Formula; Space group; Case; Functional; Result
Cu2F2H3KO8P2; C2/m; -; r2SCAN+U; magnetization M 0.00 μ_B/atom
melilite-type MnO7Si2Sr2; -; -; r2SCAN+U; "Vzz(Sr) -6.04 ×10²¹ V/m²; Sr quadrupolar asymmetry parameter ηQ 0.30; magnitude of CQ(Sr) 44.6 MHz; frequency of the uppermost Sr NQR line 7.37 MHz; Vzz(Mn) 3.49 ×10²¹ V/m²; Mn quadrupolar asymmetry parameter ηQ 0.00"
In2NiPd5; P4/mmm; j: 0.1, double counting: following, kelvin: 600; PBEsol+DMFT at 600 K with J = 0.1 eV; magnetic-ion contribution to the states at the poorer edge of the DMFT gap (0 if there is no gap or a wide band sets it) 0.00 %
Y2ZnInAl; P21/m; -; r²SCAN; bulk modulus 66 GPa